Simulation summary

## Pd₃PtSi₄ in Pm
r2SCAN results
shear elastic modulus: 73.3 GPa
tensile modulus: 192 GPa
Poisson's ratio: 0.31
density: 8.76 g/cc
inverse volume compressibility: 169 GPa
AU: 0.56

## SnWO4 in P21/c, at 300 K
r2SCAN results
cubic-to-harmonic force ratio in percent at classical thermal displacements: 15
percentage contribution of four-phonon processes to the scattering of heat-carrying phonons: 17
percent of lattice heat conduction due to interband phonon tunneling: 22

## Pnma BaCl2(100) on Pnma SrCaGe(100)
r²SCAN+rVV10 results
ideal work of separation (W_sep): 0.510 J/m^2
minimum atom–atom distance between film and substrate: 2.95 Å
interface dipole: 0.554 eV

## W3MoSe6S2 in P3m1, at 300 K
r²SCAN+rVV10 results
frequency ω at which the normalized cumulative κL reaches 50%: 76 cm^-1
frequency ω at which the normalized cumulative κL reaches 90%: 126 cm^-1

## Ca5Mg2In in Pbam
r2SCAN results
partial DOS of Ca 3d states at EF per eV and Ca atom: 0.66
partial DOS of In 5s states at EF per eV and In atom: 0.021
partial DOS of In 5p states at EF per eV and In atom: 0.66

## NiRuRh in Imm2
r2SCAN results
DOS at the Fermi level: 0.99 per eV per atom

## C14 HfAl2 in P63/mmc, electrons
r²SCAN+SOC results
remark: The undoped crystal's own electrons and holes change the coefficient by 10 μV/K or more up to 10²¹ per cm³ at 300 K, up to 10²¹ at 600 K and up to 10²¹ at 900 K, and the second set's often at heavier doping and lower temperature too. Those values hang on the overlap, and on giving electrons and holes the same relaxation time. HSE06 gives these bands no gap
(PF/τ)_max (300 K): 9.0 ×10¹⁰ W/(m K² s)
(PF/τ)_max (600 K): 13 ×10¹⁰ W/(m K² s)
(PF/τ)_max (900 K): 13 ×10¹⁰ W/(m K² s)

## SrYAuSi3 in Fmmm
r2SCAN results
average interband dielectric loss factor ε″ over the 800–2500 nm band: 15

## dehydroxylated pyrophyllite (Al2Si4O11) in P-1, holes
HSE06+SOC results
remark: The holes are so heavy that they may hop rather than move in bands, which the calculation assumes
300 K Seebeck coefficient when doped to 1e+18 carriers per cubic centimeter: 686 μV/K
300 K Seebeck coefficient when doped to 1e+19 carriers per cubic centimeter: 488 μV/K
300 K Seebeck coefficient when doped to 1e+20 carriers per cubic centimeter: 290 μV/K
300 K Seebeck coefficient when doped to 1e+21 carriers per cubic centimeter: 103 μV/K

## C12H14O6 in C2221
r²SCAN+rVV10 results
E_f: -0.42 eV/atom

## LiTlZnSe₂ in C2/m
r2SCAN results
convex hull distance ΔE_hull: 24 meV/atom
cohesion energy: 2.92 eV/atom
density: 5.98 g/cc
ΔEf with SOC: -0.851 eV/atom

## SrC2O2N2 in R3c
r2SCAN results
maximum phonon frequency: 1601 cm^-1
zone-center wavenumber νLO of the highest longitudinal mode: 1601 cm^-1
centroid of the phonon DOS: 647 cm^-1
θD (from mean phonon frequency): 1241 K
maximum phonon gap width Δω_max: 146 cm^-1
vibrational zero-point energy: 120.3 meV/atom

## Ti5NbAl4 in P4/mmm
r2SCAN results
CIELAB lightness L*: 80
CIELAB red-green coordinate a*: 0.00
CIELAB b* (+ yellow, − blue): 3
CIELAB chroma: 3

## ordered YInSe₀.₅S₁.₅ in P3m1
r²SCAN+rVV10 shifted to the HSE06 gap results
refractive index in the long-wavelength limit: 2.80
electronic dielectric constant: 7.82
real refractive index (589 nm): 3.13
double refraction at long wavelengths: 0.108
birefringence value (Δn) at λ = 589 nm: 0.116
E_onset (direct absorption, α = 1/μm): 2.53 eV

## CsSbSiS4 in P21/m
r2SCAN results
bandgap (r2SCAN, SOC not included): 2.08 eV

## ordered PbHf₀.₅Ti₀.₅O₃ in R3
r2SCAN results
shear elastic modulus: 34 GPa
tensile modulus: 92 GPa

## schafarzikite-type ZnSb₂O₄, electrons in the conduction band
r²SCAN+SOC results
300 K Seebeck coefficient when doped to 1e+18 carriers per cubic centimeter: -638 μV/K
300 K Seebeck coefficient when doped to 1e+19 carriers per cubic centimeter: -440 μV/K
300 K Seebeck coefficient when doped to 1e+20 carriers per cubic centimeter: -245 μV/K
300 K Seebeck coefficient when doped to 1e+21 carriers per cubic centimeter: -74 μV/K

## CdI2-type SiS₂, NSP calculation
r²SCAN+rVV10 results
calculated E_gap: 1.70 eV

## Cs₃CdBr₅ in I4/mcm, p-type conduction
r²SCAN+SOC results
remark: The holes are so heavy that they may hop rather than move in bands, which the calculation assumes
900 K Seebeck coefficient when doped to 1e+18 carriers per cubic centimeter: 779 μV/K
900 K Seebeck coefficient when doped to 1e+19 carriers per cubic centimeter: 581 μV/K
900 K Seebeck coefficient when doped to 1e+20 carriers per cubic centimeter: 382 μV/K
900 K Seebeck coefficient when doped to 1e+21 carriers per cubic centimeter: 177 μV/K

## ordered In₀.₂₅Ga₀.₂₅Al₀.₅Sb₀.₅As₀.₅ in Cm, uniaxial [010] strain of +2.4%
r2SCAN results
lowest optical phonon frequency at Γ (imaginary shown as negative): 43.59 cm^-1

## Mg₄Pd₁₅Sn in P4/mmm
r2SCAN results
volume-normalized absorption cross section of a small nanosphere in water (400–700 nm): 16 μm²/μm³
volume-normalized absorption cross section of a small nanosphere in water (700–1350 nm): 5.3 μm²/μm³

## LiBe₂PH₂ in P2₁/m
r2SCAN results
electron DOS effective mass: 1.8 mₑ
effective DOS Nc (T = 300 K): 6.2e+19 cm⁻³
CB1–CB2 separation: 0.48 eV
effective mass of a hole (m*h): 0.98 mₑ
valence band DOS mass: 1.0 mₑ
valence band effective density of states Nv at 300 K: 2.7e+19 cm⁻³

## Au2SnTe2S in Cmc21
r²SCAN+rVV10 results
density: 7.66 g/cc
decomposition energy ΔEd (compound minus competing phases): 188 meV/atom
cohesion energy: 3.20 eV/atom

## SiSeS in C2/m, (100) surface, ending in Se over S
r²SCAN+rVV10 results
tensile surface stress τ averaged over in-plane directions: 0.0 N/m